DFT results

| Compound | Space group | Theory | Result |
|---|---|---|---|
| Al2 Ga1 N4 Sc1 | P4̄2m, #111 | PW91 | cell volume 95.04 Å³; number of formula units Z 1 |
| Bi2 O2 Te1 | R3m, #160 | rev-vdW-DF2 | cell volume (hexagonal axes) 323.3 Å³; number of formula units Z 3 |